K₂GeAs₂ [Ibam], Ge antisite on the As site; r2SCAN+rVV10 with HSE06 band edges; emission bandwidth at 300 K for hole capture by a center of charge -1 0.26 eV
RbTi2Br9 [P2/c], Sr on Rb's site; r2SCAN+rVV10 with HSE06 band edges (remark: further charges may be stable); emission bandwidth at 300 K for hole capture by a center of charge 0 0.33 eV
tricalcium tungstate [R3̄], N replacing O, frac. coords [0.03, 0.18, 0.9], Wyckoff symbol 18f; r2SCAN with HSE06 band edges; emission linewidth at 300 K for electron capture by the 0 charge state 0.74 eV
BaGa2As2 [P21/c], As vacancy, site 4e at 0.29 0.11 0.97; r2SCAN+rVV10 with HSE06 band edges; emission bandwidth at 300 K for hole capture by a center of charge -3 0.30 eV
titanium pyroarsenate [C2/c], vanadium replacing Ti; r2SCAN with HSE06 band edges; emission linewidth at 300 K for electron capture by the +1 charge state 0.65 eV
Ta2Ni3S8 [Pbam], interstitial S; r2SCAN with HSE06 band edges; emission bandwidth at 300 K for hole capture by a center of charge +1 0.25 eV
Li2O2 [P-62m], Cl on O's site, site 2e at 0 0 0.31; r2SCAN with HSE06 band edges; emission linewidth at 300 K for electron capture by the 0 charge state 0.87 eV
Bi₂ZnZrO₆ [R3], N replacing O, site multiplicity 9, Wyckoff letter b, coordinates 0.1, 0.73, 0.28; r2SCAN with HSE06 band edges; emission linewidth at 300 K for electron capture by the 0 charge state 0.56 eV